DFT results

formula; space group; theory; unit cell volume (Z = 1) [Å³]
BaAl₂SiSe₆; P1; HSE06; 269.5